First-principles data

When electrons trapped by the film itself in amorphous Hf2Si2O5N2 (mean over sites) is calculated with HSE06 (remark: this method failed its lab check in oxides; a learned potential made the glass), the effective on-site correlation energy U at charge -1 is 0.36 eV. We ran HSE06 on the Nb(La) defect in melt-quenched amorphous LaO (atomic ratio La:O = 40:60) (mean of the individual site values) (remark: this method failed its lab check; a learned potential made the glass) and found that its effective on-site correlation energy U at charge +1 is 0.18 eV and its effective on-site correlation energy U at charge 0 is 0.26 eV.